Computed values

ordered Cd0.8Zn0.2S [R3m, rhombohedral], In_Cd, site 3a at 0 0 0.4 | r2SCAN with HSE06 band edges | charge-state transition level (1+/0) referenced to the VBM: 2.17 eV | charge-state transition level (1+/0) under the CBM: 0.03 eV
rutile tin dioxide [P4_2/mnm, tetragonal], (Al_Sn + Al_Sn) complex | DFT (r2SCAN) | charge-state transition level (0/1-) referenced to the VBM: 0.02 eV | charge-state transition level (1-/2-) referenced to the VBM: 0.75 eV
tetragonal GeSiS₄ [I4̄, #82], Dy atom occupying a Ge lattice site | r2SCAN with HSE06 band edges (remark: further charges may be stable; 4f levels left out) | charge-state transition level (3+/1-) referenced to the VBM: 0.94 eV | charge-state transition level (3+/1-) under the CBM: 2.64 eV
Ga2Ru [Fddd, orthorhombic], Sn_Ga | hybrid DFT (HSE06) | charge-state transition level (1+/0) referenced to the VBM: 0.58 eV | charge-state transition level (1+/0) under the CBM: 0.00 eV
Mg4N4Ti [P-1, triclinic], Mg_i | r2SCAN with HSE06 band edges (remark: further charges may be stable) | charge-state transition level (2+/1+) referenced to the VBM: 1.92 eV | charge-state transition level (2+/1+) under the CBM: 0.87 eV | charge-state transition level (1+/0) referenced to the VBM: 2.65 eV | charge-state transition level (1+/0) under the CBM: 0.13 eV
Ag2Al2STe3 [C2, monoclinic], S_Al | hybrid DFT (HSE06) | charge-state transition level (1-/2-) referenced to the VBM: 1.50 eV | charge-state transition level (1-/2-) under the CBM: 0.65 eV | charge-state transition level (2-/3-) referenced to the VBM: 1.74 eV | charge-state transition level (2-/3-) under the CBM: 0.41 eV
rutile titanium dioxide [P4_2/mnm, tetragonal], (V_Ti + Nb_Ti) complex | hybrid DFT (HSE06) (remark: sensitive to the host's soft mode; the host may rearrange around Nb_Ti–v_Ti(+1)) | charge-state transition level (1+/3-) referenced to the VBM: 1.02 eV | charge-state transition level (1+/3-) under the CBM: 2.36 eV
amorphous ZrO2, Ge on Zr's site, mean over sites | DFT (r2SCAN) (remark: the same calculation in HSE06 failed its lab check; a learned potential made the glass) | charge-state transition level (1+/0) referenced to the VBM: 0.25 eV | charge-state transition level (0/1-) referenced to the VBM: 3.50 eV | charge-state transition level (1-/2-) referenced to the VBM: 2.04 eV | charge-state transition level (0/2-) referenced to the VBM: 2.77 eV
SrLa2O4 [Fd-3m], interstitial H | r2SCAN with HSE06 band edges | charge-state transition level (1+/1-) referenced to the VBM: 3.54 eV | charge-state transition level (1+/1-) under the CBM: 1.61 eV
Ba3N8O6P6 [P-3, trigonal], O_i | DD-RSH-CAM | charge-state transition level (1+/2-) referenced to the VBM: 2.39 eV | charge-state transition level (1+/2-) under the CBM: 5.05 eV
V2O3(SeO4)2 [C2/c], interstitial H | hybrid DFT (HSE06) | charge-state transition level (1+/0) referenced to the VBM: 2.20 eV | charge-state transition level (1+/0) under the CBM: 1.54 eV
Ga3N3OZn [P1, triclinic], V_N, site 1a at 0.15 0.33 0.44 | DD-RSH-CAM (remark: further charges may be stable) | charge-state transition level (3+/1+) referenced to the VBM: 0.88 eV | charge-state transition level (3+/1+) under the CBM: 2.33 eV | charge-state transition level (1+/0) referenced to the VBM: 3.18 eV | charge-state transition level (1+/0) under the CBM: 0.03 eV
Sr3W2O9 [C2/c], V on W's site | r2SCAN with HSE06 band edges (remark: further charges may be stable) | charge-state transition level (1-/2-) referenced to the VBM: 3.71 eV | charge-state transition level (1-/2-) under the CBM: 0.58 eV
ordered Ga0.5Al0.5P [P-4m2, tetragonal], P_Al | hybrid DFT (HSE06) | charge-state transition level (2+/1+) referenced to the VBM: 1.26 eV | charge-state transition level (1+/0) referenced to the VBM: 1.43 eV | charge-state transition level (1+/0) under the CBM: 0.86 eV | charge-state transition level (0/1-) referenced to the VBM: 2.26 eV | charge-state transition level (0/1-) under the CBM: 0.03 eV
Cd4SeS3 [Pmn21], Se vacancy | r2SCAN+rVV10 with HSE06 band edges (remark: further charges may be stable) | charge-state transition level (2+/0) referenced to the VBM: 1.10 eV | charge-state transition level (2+/0) under the CBM: 0.94 eV
AgIn3P2Se2 [P-4m2, tetragonal], V_Ag | r2SCAN+rVV10 with HSE06 band edges | charge-state transition level (0/1-) referenced to the VBM: 0.07 eV | charge-state transition level (0/1-) under the CBM: 0.88 eV